Computed values

| Crystal | Symmetry | System | Method | Result |
|---|---|---|---|---|
| CsGe2SbCl8 | No. 2 | 121Sb Mössbauer spectroscopy | r2SCAN+rVV10 | isomer shift at Sb nuclei (InSb standard) -10.64 mm/s; Sb quadrupole coupling constant -4.88 mm/s; antimony electric field gradient (Vzz) 11.1 ×10²¹ V/m²; asymmetry parameter of the electric field gradient at Sb 0.54 |
| Ca5Si2Sb | I4/mcm | 121Sb Mössbauer spectrum | DFT-r2SCAN | isomer shift at Sb nuclei (InSb standard) 1.39 mm/s; asymmetry parameter of the electric field gradient at Sb 0.00 |
| Ba2BiSb2 | No. 71 | 121Sb Mössbauer spectroscopy | r2SCAN+rVV10 | isomer shift at Sb nuclei (InSb standard) -0.62 mm/s; Sb quadrupole coupling constant -14.83 mm/s; antimony electric field gradient (Vzz) 33.8 ×10²¹ V/m²; asymmetry parameter of the electric field gradient at Sb 0.96 |
| half-Heusler HoPtSb | - | 121Sb Mössbauer spectroscopy | DFT-r2SCAN | isomer shift at Sb nuclei (InSb standard) 1.59 mm/s; Sb quadrupole coupling constant 0.00 mm/s |
| Sc6WSb2 | No. 189 | 121Sb Mössbauer spectroscopy | DFT-r2SCAN | isomer shift at Sb nuclei (InSb standard) 1.76 mm/s; Sb quadrupole coupling constant -0.42 mm/s; antimony electric field gradient (Vzz) 0.95 ×10²¹ V/m²; asymmetry parameter of the electric field gradient at Sb 0.00 |